Compound  Space group  System  Functional  Result
AgIO₆Ra₂  No. 225  -  r2SCAN  VB1–VB2 splitting 0.00 eV
ordered Ba₀.₅Ca₀.₅SnSb₂  No. 26  -  r2SCAN  ΔHf -0.59 eV atom⁻¹
KMgSb  No. 129  -  r2SCAN  minimum anti-site pair energy 3.04 eV
AsMnO₆Sr₂  No. 87  -  r²SCAN+U  E above hull 99 meV atom⁻¹; ρ_calc 5.80 g/cm3
Ir₂Si₂TaV  No. 6  -  r2SCAN  average Ta Bader charge 1.64 e; average V Bader charge 1.32 e; average Ir Bader charge -1.89 e; average Si Bader charge 0.42 e
CaGe4O9  C2  (100) surface, ending in O over Ge (out of GeO), O (out of GeO) and O, from the bulk band edges  r2SCAN  surface ionization energy 8.45 eV
Y5Sc  Amm2  -  r2SCAN  elastic modulus c11 82.5 GPa; elastic modulus c12 18.5 GPa; elastic modulus c13 18.6 GPa; elastic modulus c22 83.6 GPa; elastic modulus c23 30.6 GPa; elastic modulus c33 84.5 GPa
La4RhSb  C2/c  -  r2SCAN  wavelength at the reflectance minimum 460 nm; dip reflectance 42 %
Bi2Hg4TaO3F7  Pc  wavelength: 633, thickness: 10  r²SCAN+rVV10  CIELAB a* -7; colour coordinate b* 28; CIELAB chroma 29; solar absorptivity of a planar surface 58 %; visible light transmittance of a film 10 nm thick 71 %; spectral width of the hyperbolic region 2.24 eV
Zr6PtSb2  P-62m  (0001) surface, ending in Zr3Sb2 over Zr3Pt and, on the other side, ending in Zr3Pt over Zr3Sb2  r2SCAN  average surface energy 1.78 J/m2; mean direction-averaged surface stress (tensile positive) 1.4 N/m
Sc3GaN4  Cmmm  -1.5% biaxial strain in the (010) plane, other dimensions held  PET-OMAD-S (machine-learned potential)  E_strain 8.101 meV atom⁻¹; average in-plane stress (tensile positive) -8.415 GPa
Cl₂HfI₂  No. 13  -  r²SCAN+rVV10 shifted to the HSE06 gap  photon energy at which the direct absorption coefficient reaches 1 μm⁻¹ 3.38 eV; calculated offset of the absorption onset above the band gap 0.03 eV; photon energy at which the direct absorption coefficient reaches 10 μm⁻¹ 3.51 eV; direct absorption coefficient at 589 nm 0.00 per μm; ideal solar cell efficiency for a 0.5 μm thick absorber with direct absorption only 1.8 %